First-principles data

crystal, symmetry, method, lowest G₀W₀-BSE excitation energy at Q = 0 [eV], theoretical exciton binding energy Eb accounted for in the optical band gap [eV]
Hg5S4O14, "C2, monoclinic", G0W0 with the Bethe-Salpeter equation (from r2SCAN), 3.87, 0.71